{"compound": "Nb2O5 (diniobium pentoxide)", "space_group": "P2_12_12_1, #19", "measured": "Nb2O5 (phase not stated): cohesive energy = 6.79 eV per atom, density = 4.55 g/cm³", "method": "r²SCAN", "energy above hull [meV/atom]": 66, "cohesive energy [eV/atom]": 6.69, "density [g/cm³]": 4.31}
{"compound": "PbCrO4B", "space_group": "Pnma, #62", "method": "r2SCAN+U", "energy above hull [meV/atom]": 0.0, "density [g/cm³]": 6.49, "formation energy with spin-orbit coupling [eV/atom]": -2.211}
{"compound": "C12H13Br2N3Pd", "space_group": "P-1", "method": "r2SCAN+rVV10", "energy above hull [meV/atom]": 235, "cohesive energy [eV/atom]": 4.73, "density [g/cm³]": 2.30}
{"compound": "C17H17NO5", "space_group": "P-1", "method": "r2SCAN+rVV10", "energy above hull [meV/atom]": 198, "cohesive energy [eV/atom]": 5.02, "density [g/cm³]": 1.44}
{"compound": "BaTi4O9 (BT4)", "space_group": "Pmmn, #59", "measured": "density = 4.522 g/cm³ (orthorhombic, calculated from X-ray cell)", "method": "r²SCAN", "energy above hull [meV/atom]": 9, "cohesive energy [eV/atom]": 6.68, "density [g/cm³]": 4.50}
{"compound": "Ga2Po5", "space_group": "I4/m, #87", "method": "r2SCAN+rVV10", "energy above hull [meV/atom]": 0.0, "cohesive energy [eV/atom]": 2.78, "density [g/cm³]": 8.26, "formation energy with spin-orbit coupling [eV/atom]": -0.097}
{"compound": "CsN3H8", "space_group": "C222_1, #20", "method": "r2SCAN+rVV10", "energy above hull [meV/atom]": 16, "cohesive energy [eV/atom]": 3.21, "density [g/cm³]": 2.33}
{"compound": "TiAg2Tl2Se4", "space_group": "C222, #21", "method": "r2SCAN+rVV10", "energy above hull [meV/atom]": 0.0, "cohesive energy [eV/atom]": 3.62, "density [g/cm³]": 6.78, "formation energy with spin-orbit coupling [eV/atom]": -0.613}
{"compound": "Ag2PoI4", "space_group": "I4/m", "method": "r2SCAN+rVV10", "energy above hull [meV/atom]": 15, "cohesive energy [eV/atom]": 2.31, "density [g/cm³]": 6.21, "formation energy with spin-orbit coupling [eV/atom]": -0.235}
{"compound": "C12H16FeN2O8", "space_group": "C2/m, #12", "method": "r2SCAN+rVV10", "energy above hull [meV/atom]": 152, "cohesive energy [eV/atom]": 4.83, "density [g/cm³]": 1.79}
{"compound": "C3H4N6O4", "space_group": "Pna2_1, #33", "method": "r2SCAN+rVV10", "energy above hull [meV/atom]": 553, "cohesive energy [eV/atom]": 4.39, "density [g/cm³]": 2.00}
{"compound": "Y2TmK3S6", "space_group": "C2/m, #12", "method": "r2SCAN+rVV10", "remark": "4f levels left out", "energy above hull [meV/atom]": 1, "density [g/cm³]": 3.60}